Computed values

Calculations on S_O in non-crystalline O-Y (40 at.% Y, balance O) with HSE06 (remark: this method missed its lab check; a learned potential made the glass; only 2 of 5 sites gave a value) yield a site-to-site standard deviation of the vertical transition level (+1 → +2) relative to the valence band maximum of 0.25 eV.
Calculations on Ga on Sc's site in amorphous Sc2O3 with HSE06 (remark: this method missed its lab check; a learned potential made the glass) yield a site-to-site standard deviation of the vertical transition level (+1 → 0) relative to the valence band maximum of 0.25 eV, a site-to-site standard deviation of the vertical transition level (-1 → 0) relative to the valence band maximum of 0.30 eV and a site-to-site standard deviation of the vertical transition level (-2 → -1) relative to the valence band maximum of 0.52 eV.
Calculations on Ti_i in non-crystalline O-Hf (33.3 at.% Hf, balance O) with HSE06 (remark: this method missed its lab check; a learned potential made the glass; only 2 of 5 sites gave a value) yield a site-to-site standard deviation of the vertical transition level (+2 → +1) relative to the valence band maximum of 0.09 eV and a site-to-site standard deviation of the vertical transition level (0 → +1) relative to the valence band maximum of 0.55 eV.
Calculations on Se_O in non-crystalline O-La (40 at.% La, balance O) with HSE06 (remark: this method missed its lab check; a learned potential made the glass) yield a site-to-site standard deviation of the vertical transition level (+2 → +1) relative to the valence band maximum of 0.10 eV, a site-to-site standard deviation of the vertical transition level (+1 → 0) relative to the valence band maximum of 0.10 eV and a site-to-site standard deviation of the vertical transition level (0 → +1) relative to the valence band maximum of 0.15 eV.